Computed values

PbSe6Sr5 (C2/m) | r2SCAN + SOC | r²SCAN bandgap including SOC 2.83 eV
F6HgRb3 (P21/c) | r²SCAN | m*_h,b 18 m_0 | a-axis hole effective mass 25 m_0
MnRuTaTi (F-43m) | r²SCAN | N(E_F) 0.25 per eV per atom
In3SbZr12 (Pmmm) | r²SCAN | J_s 0.081 T | P(E_F) 23 %
Ag2PbFeF8 (P2/m) | r2SCAN+U shifted to the HSE06 gap | refractive index along the b axis at 589 nm 1.23 | refractive index n at 12° from [100] (λ = 589 nm) 1.70 | index of refraction at 589 nm for light polarized 18° from the c-axis 1.84
Al7La3Ni4 (C2/m) | r²SCAN | average Bader volume per La atom 21.4 Å³ | average Bader volume per Ni atom 23.1 Å³ | average Bader volume per Al atom 14.2 Å³
Ni3Sr2 (Cmce) | r²SCAN | enthalpy of formation 0.04 eV per atom
Li4(OH)3I (P21/m) | r²SCAN | r2SCAN gap without SOC 4.99 eV
K3MoO8V2 (P-3m1) | r2SCAN+U | modulus of the molybdenum nuclear quadrupole coupling e²Qq/h 0.679 MHz | highest Mo NQR frequency 0.200 MHz
MoSi2-type AlAu2 | GGA-PBEsol | lowest zone-center optical phonon frequency (negative if imaginary) 92.08 cm-1
MgSb2 (Immm) | r2SCAN+rVV10 | V_zz(Mg) -1.01 ×10²¹ V/m² | Mg quadrupolar asymmetry parameter η_Q 0.64 | modulus of the magnesium nuclear quadrupole coupling e²Qq/h 4.85 MHz | highest Mg NQR frequency 1.36 MHz
BiInS3 (Pnma) | r2SCAN+rVV10 (remark: without LO-TO splitting) | highest phonon wavenumber at q = 0 (without LO–TO splitting) 326 cm-1
Ca10Ge3Pt7 (P63/mcm) | r²SCAN | average partial charge on calcium by Bader partitioning 1.36 e | average partial charge on platinum by Bader partitioning -1.69 e | average partial charge on germanium by Bader partitioning -0.51 e
F9HgK3Ni2 (P-3m1) | HSE | calculated E_g (direct) 4.54 eV | calculated band gap in the presence of spin-orbit coupling 4.45 eV
Ag2GaInTe4 (I-4), (001) facet, top layer half a plane of Te, then AgGa, from the bulk band edges | HSE | surface ionization potential 5.06 eV
La6CoNiIn2 (P-1) | r²SCAN | V_zz(Co) -12.3 ×10²¹ V/m² | Co quadrupolar asymmetry parameter η_Q 0.03 | modulus of the cobalt nuclear quadrupole coupling e²Qq/h 125 MHz | highest Co NQR frequency 26.8 MHz | V_zz(Ni) 5.22 ×10²¹ V/m² | Ni quadrupolar asymmetry parameter η_Q 0.14
GaMnPSr (P4/nmm) | r2SCAN+rVV10 | CIE 1976 lightness 69 | color coordinate a* 6 | CIELAB b* 4 | metric chroma C*_ab 8
CoFe8Ni3 (C2/m) | SevenNet-l3i5 (machine-learned potential) | bulk modulus K 156 GPa
AsBaCrO6 (P312) | r2SCAN+U | energy above the ground-state hull 120 meV atom⁻¹ | density ρ 4.89 g/cc
Rb4PbBr6 (R-3c) | r2SCAN+rVV10 | vibrational Helmholtz energy A_vib at 50 K 11 meV atom⁻¹ | vibrational Helmholtz energy A_vib at 100 K 1 meV atom⁻¹ | vibrational Helmholtz energy A_vib at 200 K -37 meV atom⁻¹ | vibrational Helmholtz energy A_vib at 298 K -86 meV atom⁻¹ | vibrational Helmholtz energy A_vib at 600 K -283 meV atom⁻¹ | vibrational Helmholtz energy A_vib at 1000 K -604 meV atom⁻¹
In3La2Ru2 (P-1) | r²SCAN | V_zz(La) 16.7 ×10²¹ V/m² | La quadrupolar asymmetry parameter η_Q 0.22 | modulus of the lanthanum nuclear quadrupole coupling e²Qq/h 83.1 MHz | highest La NQR frequency 17.7 MHz | V_zz(Ru) 15.3 ×10²¹ V/m² | Ru quadrupolar asymmetry parameter η_Q 0.19
TlIn2I3 (P21/m) | r2SCAN+rVV10 | average partial charge on thallium by Bader partitioning 0.56 e | average partial charge on indium by Bader partitioning 0.61 e | average partial charge on iodine by Bader partitioning -0.59 e
alpha-AlF3 (R-3c) | r²SCAN | compressive thermal stress along a per unit temperature rise in a fixed cell at 300 K 2.0 MPa/K | thermal pressure slope ∂P_th/∂T along b at 300 K 2.0 MPa/K | c-axis thermal pressure coefficient at 300 K 2.2 MPa/K
Cr2GeMnN (I4/mcm) | r²SCAN | CIE 1976 lightness 75 | color coordinate a* 0.00 | CIELAB b* 1 | metric chroma C*_ab 1
AgNb4Pd (Cmmm), cell parameters taken from Zr4PdAg | HSE | calculated band gap E_g 0.00 eV
Ba4Bi5Zn (C2/m) | HSE | N(E) within ~0.4 eV of E_F 0.286 states/eV per atom
BaF6MnSn (P3) | r2SCAN+U | tin 5p occupation number per atom 0.8 | centroid of the occupied Sn 5p PDOS (E_VBM = 0) -3.85 eV | fluorine 2p occupation number per atom 5.7 | centroid of the occupied F 2p PDOS (E_VBM = 0) -3.79 eV
Ba2O6SnTi (Fm-3m), T = 600 K | r²SCAN | upper cut-off frequency enclosing 50% of the integrated spectral thermal conductivity κ(ω) 78 cm-1 | upper cut-off frequency enclosing 90% of the integrated spectral thermal conductivity κ(ω) 295 cm-1
Ba2Mn2PO3F7 (P21/c) | r2SCAN+U | elastic modulus c46 1.5 GPa
Na6CdBr6Cl2 (Fm-3m) | HSE | calculated E_g (direct) 4.58 eV | calculated band gap in the presence of spin-orbit coupling 4.55 eV
Sc2O2ClBr (Pmm2), sheet, 2 layers | rVV10 | energy of cleavage 0.27 J/m^2
CdTe3Zn2 (Cc), (001) in-plane biaxial strain of +1.5% | MN15-L | calculated minimum direct band gap 1.378 eV